DFT results

crystal; space group; case; theory; result
hexagonal BaLi₄Sb₂; P6₃/mmc; temperature: 600, bands: hse06, doping: 20; Boltzmann transport at a constant relaxation time (r2SCAN's bands fitted to HSE06's, with spin-orbit coupling); "CRTA Seebeck coefficient α at an n-type carrier density of 10²⁰ cm⁻³ and 600 K -227 μV/K; electron m*_cond at n = 10²⁰ cm⁻³ and 600 K 0.66 mₑ; n-type N_v*K* at 600 K and a carrier density of 10²⁰ cm⁻³ 2.8; doping-optimized n-type power factor at 600 K for a 10 fs scattering time 24.7 μW/(cm K²); n-type PF_max (best axis, 600 K, τ = 10 fs) 35.7 μW/(cm K²); n-type PF_best/PF_worst at 600 K and the optimal doping for the best axis 1.9"
cubic NaH; Fm3̄m; temperature: 600, bands: hse06, doping: 20; Boltzmann transport at a constant relaxation time (r2SCAN's bands fitted to HSE06's, with spin-orbit coupling); "CRTA Seebeck coefficient α at an n-type carrier density of 10²⁰ cm⁻³ and 600 K -244 μV/K; electron m*_cond at n = 10²⁰ cm⁻³ and 600 K 0.48 mₑ; n-type N_v*K* at 600 K and a carrier density of 10²⁰ cm⁻³ 5.6; doping-optimized n-type power factor at 600 K for a 10 fs scattering time 46.0 μW/(cm K²); n-type PF_max (best axis, 600 K, τ = 10 fs) 46.0 μW/(cm K²); n-type PF_best/PF_worst at 600 K and the optimal doping for the best axis 1.0"
Janus SnSeS; P3m1; temperature: 600, doping: 20; a constant relaxation time in r2SCAN with spin-orbit coupling; "CRTA Seebeck coefficient α at an n-type carrier density of 10²⁰ cm⁻³ and 600 K -245 μV/K; Seebeck coefficient at 600 K and a hole concentration of 10²⁰ cm⁻³ in the constant relaxation time approximation 325 μV/K"